First-principles data

compound & symmetry & method & result \\
\hline
ZnSnAs$_2$ (zinc tin diarsenide) & R3m & HSE06 + spin-orbit coupling & undoped Seebeck coefficient (a, 300 K) -36 μV/K; undoped Seebeck coefficient (a, 600 K) -31 μV/K; undoped Seebeck coefficient (a, 900 K) -46 μV/K; undoped Seebeck coefficient (c, 300 K) -35 μV/K; undoped Seebeck coefficient (c, 600 K) -103 μV/K; undoped Seebeck coefficient (c, 900 K) -154 μV/K \\
CsRbSn4Br10 & I422 & vdW-DF-cx & hole mass (harmonic mean over directions) 1.520 m_e; energy of mixing from RbSn2Br5 and CsSn2Br5 in the I4/mcm structure 0.639 meV/atom \\